DFT results

A tin dopant on an indium site in tetragonal AgIn3P2Te2 (space group P-4m2) (1d position, fractional coordinates 0, 0, 0.5, optimal growth conditions for forming this defect) was studied in r²SCAN+rVV10 with HSE06 band edges (remark: further charges may be stable), where its E_form at the VBM (q = +1) equals 0.10 eV.

Within r²SCAN with HSE06 band edges, a vacant barium site in monoclinic BaAlNbO5 (space group C2/c) (defect formation energy minimized over growth conditions) is found to have an E_form at the VBM (q = +1) of 2.01 eV, an E_form at the VBM (q = -1) of 4.58 eV and an E_form at the VBM (q = -2) of 6.11 eV.